Simulation summary

Compound  Symmetry  Theory  Result
rhombohedral perovskite LaCuO3  -  WC  cell volume (hexagonal axes) 342.5 Å³; number of atoms in the cell 30; volume per atom 11.42 Å³
LaTiNO2  I212121  TM  volume of the unit cell (20 atoms) 246.5 Å³
ordered In0.4Ga0.6As0.4Sb0.6  Imm2  r2SCAN  unit cell volume (20 atoms) 574.2 Å³
NbSeTe  P6_3mc  r2SCAN+rVV10  unit-cell volume 150.1 Å³; number of atoms in the cell 6